compound & symmetry & system & method & elastic strain energy [meV atom⁻¹] & uniaxial stress σ (positive in tension) [GPa] \\
\hline
ordered In0.8Al0.2P0.8Sb0.2 & Imm2 & uniaxial strain ∥ [010]: -0.75% & DFT-LDA & 0.416 & -0.689 \\